Calculated properties

With r2SCAN with HSE06 band edges, we obtain for H at an interstitial site (H$_{i}$) in monoclinic BaSiP$_{2}$O$_{8}$ (No. 12) (in the growth that favours it most) a defect formation energy with E$_{F}$ halfway between the VBM and CBM of 1.98 eV.
With r2SCAN with HSE06 band edges, we obtain for P at the Si position (PSi) in orthorhombic La$_{2}$SiO$_{4}$Se (No. 57) (in the growth that favours it most) a defect formation energy with E$_{F}$ halfway between the VBM and CBM of 1.01 eV.
With r2SCAN with HSE06 band edges, we obtain for Al at the Zn position (AlZn) in trigonal magnesium zinc oxide MgZn$_{7}$O$_{8}$ (No. 156) (site 3d at 0.83 0.17 0.5, in the growth that favours it most) (remark: further charges may be stable) a defect formation energy with E$_{F}$ halfway between the VBM and CBM of -1.00 eV.
With r2SCAN with HSE06 band edges, we obtain for Mn at an interstitial site (Mn$_{i}$) in anatase titanium dioxide (in the growth that favours it most) (remark: further charges may be stable) a defect formation energy with E$_{F}$ halfway between the VBM and CBM of -3.69 eV.
With r2SCAN+rVV10 with HSE06 band edges, we obtain for a Bi antisite on the In site (BiIn) in rhombohedral bismuth indium telluride BiInTe$_{2}$ (No. 160) (in the growth that favours it most) (remark: further charges may be stable; The perfect crystal gains by a distortion that a defect or a carrier set off in another calculation, so it is probably unstable at 0 K, and these numbers are for the undistorted form) a defect formation energy with E$_{F}$ halfway between the VBM and CBM of -0.04 eV.
Calculations on As at the Ge position (AsGe) in cubic antiperovskite Ca$_{3}$GeO (in the growth that favours it most) with r2SCAN with HSE06 band edges (remark: further charges may be stable) yield a defect formation energy with E$_{F}$ halfway between the VBM and CBM of 0.37 eV.
Calculations on H at an interstitial site (H$_{i}$) in rhombohedral lithium hexafluoroantimonate (LiSbF$_{6}$) (No. 148) (in the growth that favours it most) with r2SCAN with HSE06 band edges yield a defect formation energy with E$_{F}$ halfway between the VBM and CBM of 0.18 eV.
Calculations on Sn at the In position (SnIn) in tetragonal In$_{2}$GeSe (No. 122) (in the growth that favours it most) with r2SCAN+rVV10 with HSE06 band edges yield a defect formation energy with E$_{F}$ halfway between the VBM and CBM of 0.37 eV.
Calculations on Zr at the Sc position (ZrSc) in trigonal copper scandium sulfide CuScS$_{2}$ (No. 156) (in the growth that favours it most) with r2SCAN with HSE06 band edges yield a defect formation energy with E$_{F}$ halfway between the VBM and CBM of 0.45 eV.
Calculations on Ge on Cu's site in wurtzite-stannite Cu2CdGeS4 (Pmn21) (in the growth that favours it most) with r2SCAN with HSE06 band edges (remark: further charges may be stable) yield a defect formation energy with E$_{F}$ halfway between the VBM and CBM of 1.61 eV.
Calculations on a vacant K site (VK) in hexagonal potassium sodium gallium antimonide K$_{6}$Na$_{3}$GaSb$_{4}$ (No. 194) (in the growth that favours it most) with r2SCAN+rVV10 with HSE06 band edges (remark: further charges may be stable) yield a defect formation energy with E$_{F}$ halfway between the VBM and CBM of 0.56 eV.
Calculations on N at the Se position (NSe) in orthorhombic cesium erbium zinc selenide CsErZnSe$_{3}$ (No. 63) (site 4c at 0 0.95 0.25, in the growth that favours it most) with r2SCAN+rVV10 with HSE06 band edges (remark: further charges may be stable) yield a defect formation energy with E$_{F}$ halfway between the VBM and CBM of 1.17 eV.
Calculations on O on Se's site in RuPSe (P21/c) (in the growth that favours it most) with r2SCAN with HSE06 band edges (remark: further charges may be stable) yield a defect formation energy with E$_{F}$ halfway between the VBM and CBM of 2.29 eV.
Calculations on La on Ca's site in Sr2CaMoO6 (P21/c) (in the growth that favours it most) with r2SCAN with HSE06 band edges (remark: further charges may be stable) yield a defect formation energy with E$_{F}$ halfway between the VBM and CBM of -1.04 eV.
Calculations on N at the Se position (NSe) in chalcopyrite copper indium diselenide (No. 122) (in the growth that favours it most) with r2SCAN with HSE06 band edges yield a defect formation energy with E$_{F}$ halfway between the VBM and CBM of 2.73 eV.
Calculations on a Sr antisite on the Sn site (SrSn) in tetragonal strontium stannate (in the growth that favours it most) with r2SCAN with HSE06 band edges (remark: further charges may be stable) yield a defect formation energy with E$_{F}$ halfway between the VBM and CBM of 3.70 eV.